DFT results

Formula; Space group; Method; Result
Cd4MgSe2Te3; R3m; DFT-PBEsol; "conventional cell volume (hexagonal axes) 942.9 Å³; number of formula units Z 3"
Ge3Si; R3m; Tersoff (force field); "conventional cell volume (hexagonal axes) 263.2 Å³; number of formula units Z 3"
Ba24Si7O36(AsO4); I-4m2; r2SCAN0; "conventional cell volume 2393 Å³; number of atoms in the cell 144"
Mg2Sn2SiO8; C2/m; DFT-r2SCAN; "conventional cell volume (Z = 2) 293.7 Å³; volume per atom 11.30 Å³"
SnSiO4; Pmma; DFT-HSE06; "conventional cell volume 263.3 Å³; number of formula units Z 2"
rubidium hexafluorogermanate; P-3m1; PET-MAD-S 1.6 (machine-learned potential); conventional cell volume (Z = 1) 139.9 Å³
CsAu2Bi2; I4/mmm; DFT-PBE; "conventional cell volume 325.2 Å³; number of formula units Z 2"
Ti2NbBi; P4/mmm; r2SCAN+rVV10; "conventional cell volume 74.96 Å³; number of formula units Z 1"
Ba2TaRuO6; P4/mmm; DFT-PBEsol; conventional cell volume (Z = 1) 131.1 Å³
LiGaSi2O6; C2; DFT-r2SCAN; "conventional cell volume (20 atoms) 262.2 Å³; volume per atom 13.11 Å³"
AcTh2PS4; P21/c; r2SCAN+rVV10; "conventional cell volume 777.3 Å³; number of formula units Z 4; volume per atom 24.29 Å³"
Ga4N2AsSb; Pmm2; PET-MAD-S 1.6 (machine-learned potential); "conventional cell volume 143.4 Å³; number of formula units Z 1; volume per atom 17.93 Å³"